{"compound": "HfTiSnC", "space_group": "P-6m2, No. 187", "method": "r²SCAN", "E_hull [meV per atom]": 21, "cohesive energy [eV per atom]": 6.28, "DOS at E_F [per eV per atom]": 0.41, "band-structure Sommerfeld coefficient γ_band [mJ/(mol K²)]": 3.88, "ρ [g/cm^3]": 9.19, "formation energy with SOC [eV per atom]": -0.796}
{"compound": "Y6GaS4", "space_group": "Cmcm, No. 63", "method": "r²SCAN", "E_hull [meV per atom]": 0.0, "cohesive energy [eV per atom]": 5.40, "DOS at E_F [per eV per atom]": 0.49, "band-structure Sommerfeld coefficient γ_band [mJ/(mol K²)]": 12.6, "ρ [g/cm^3]": 4.81}
{"compound": "ZrAu5Zn4", "space_group": "P4/mmm", "method": "r²SCAN", "E_hull [meV per atom]": 27, "cohesive energy [eV per atom]": 3.18, "DOS at E_F [per eV per atom]": 0.30, "band-structure Sommerfeld coefficient γ_band [mJ/(mol K²)]": 7.1, "ρ [g/cm^3]": 13.51, "formation energy with SOC [eV per atom]": -0.327}
{"compound": "YFe2Ga3", "space_group": "Cmcm", "method": "r²SCAN", "E_hull [meV per atom]": 127, "cohesive energy [eV per atom]": 3.98, "DOS at E_F [per eV per atom]": 0.48, "band-structure Sommerfeld coefficient γ_band [mJ/(mol K²)]": 6.78, "ρ [g/cm^3]": 6.80}